Computed values

intermetallic Ti3Ag2Ga (space group P4/mmm, #123)
functional: r2SCAN
volume of the unit cell (Z = 1): 98.01 Å³

TmNiSb (space group F-43m)
functional: r2SCAN+rVV10
conventional cell volume: 241.6 Å³
number of formula units Z: 4
volume per atom: 20.13 Å³

chromium tungsten antimonide Cr3WSb8 (space group P422, #89)
functional: HSE06
unit cell volume (12 atoms): 263.2 Å³

AuGaS2 (space group Ibam)
functional: r2SCAN+rVV10
volume of the conventional unit cell: 343.5 Å³
number of atoms in the cell: 16

Cu2HgGeS2Te2 (space group Fmm2)
functional: r2SCAN-L
volume of the unit cell (Z = 4): 783.8 Å³
volume per atom: 24.49 Å³

calcium titanium oxide CaTiO3 (space group P4mm, #99)
functional: AM05
cell volume: 57.92 Å³
number of atoms in the cell: 5
volume per atom: 11.58 Å³

Ga2AlPSb2 (space group Imm2, #44)
functional: WC
volume of the unit cell: 311.2 Å³
number of atoms in the cell: 12

PbSiC2 (space group R3m)
functional: MACE-MPA-0 (machine-learned potential)
conventional cell volume (hexagonal axes, Z = 3): 173.6 Å³
volume per atom: 14.47 Å³

intermetallic VFe2Sn (space group Ama2, #40)
functional: MACE-MPA-0 (machine-learned potential)
conventional cell volume: 229.4 Å³
number of atoms in the cell: 16

gamma-InSe (space group R3m)
functional: PET-MAD-S 1.6+D3(BJ) (machine-learned potential)
unit-cell volume (hexagonal axes): 350.8 Å³
number of atoms in the cell: 12

BaPbCu2O4 (space group Amm2)
functional: MACE-MPA-0 (machine-learned potential)
volume of the unit cell (16 atoms): 258.9 Å³
volume per atom: 16.18 Å³

lanthanum nickel indium silicide La2Ni4InSi3 (space group P-4m2, #115)
functional: r2SCAN
volume of the conventional unit cell (Z = 1): 170.9 Å³
volume per atom: 17.09 Å³

intermetallic MgRh6Ir (space group Fm-3m, #225)
functional: r2SCAN
volume of the unit cell (32 atoms): 444.8 Å³
volume per atom: 13.90 Å³

Mn2Ge (space group P-62m)
functional: r2SCAN
unit cell volume (9 atoms): 126.9 Å³
volume per atom: 14.10 Å³

intermetallic Y3Mg2Tl (space group P-3m1, #164)
functional: PBEsol
volume of the unit cell (Z = 1): 156.8 Å³

La2BiSbO4Te2 (space group Amm2)
functional: MS-PBEl
unit cell volume: 419.1 Å³
number of atoms in the cell: 20

magnesium yttrium telluride MgY2Te4 (space group C2/m, #12)
functional: r2SCAN
unit cell volume: 456.5 Å³
number of formula units Z: 2
volume per atom: 32.61 Å³

PdAu (space group P4/nmm)
functional: PBE
cell volume V: 66.40 Å³
number of formula units Z: 2
volume per atom: 16.60 Å³

Ta2WMoSe8 (space group P3m1)
functional: PBE+D3(BJ)
unit cell volume (12 atoms): 246.5 Å³

calcite-type ScBO3
functional: r2SCAN0
unit cell volume (hexagonal axes, Z = 6): 296.7 Å³

silver mercury indium selenide AgHg2InSe4 (space group I-42m, #121)
functional: MACE-MPA-0+D3(BJ) (machine-learned potential)
volume of the unit cell (16 atoms): 460.6 Å³

silver iridium oxide Ag3Ir4O14 (space group R-3m, #166)
functional: r2SCAN
cell volume V (hexagonal axes, Z = 3): 759.8 Å³

calcium zinc oxide CaZnO2 (space group P4/mmm, #123)
functional: HSE06
unit cell volume: 49.44 Å³
number of formula units Z: 1

InGa3AlSb5 (space group R3m)
functional: PET-OMAD-S (machine-learned potential)
cell volume V (hexagonal axes, 30 atoms): 895.0 Å³
volume per atom: 29.83 Å³